DFT results

| compound | space group | case | method | result |
|---|---|---|---|---|
| Cu2ZnSiSe2S2 | C2 | Ta on Cu's site | the study of a defect (r2SCAN, along one configuration coordinate) | defect emission linewidth (FWHM) at T = 300 K 0.33 eV; Huang–Rhys parameter S of the defect center 17.7 |
| LaAg2BiS4 | P2/m | - | r2SCAN | elastic tensor component C11 65.8 GPa; elastic tensor component C12 51.8 GPa; elastic tensor component C13 48.2 GPa; elastic tensor component C22 116 GPa; elastic tensor component C23 53.9 GPa; elastic tensor component C33 106 GPa |
| LaZn2 | P6_3/mmc | - | r2SCAN | plasma energy ħω_p 3.59 eV; Fermi velocity vF (rms) 4.74 ×10⁵ m/s; λ × ρ0 19.9 ×10⁻¹⁶ Ω m²; minimum plasma frequency 3.03 eV; ħω_p (max) 3.84 eV; resistivity–mean free path product along the best axis 18.6 ×10⁻¹⁶ Ω m² |
| Sr2In2S5 | P-3m1 | - | Boltzmann equation in r2SCAN+rVV10 | fraction of the phonon thermal conductivity carried by interband tunneling at 300 K (r2SCAN BTE) 2.07 %; κL anisotropy (max/min) at 300 K from the r²SCAN phonon BTE 4.27; lattice thermal conductivity along the least conductive direction at 300 K (BTE, r2SCAN) 1.69 W/m-K; mean fractional phonon linewidth at T = 300 K from r²SCAN Boltzmann transport calculations 1.81 %; average lattice thermal conductivity at 300 K (r2SCAN, dispersion-corrected for layered and chain structures) 5.37 W/m-K |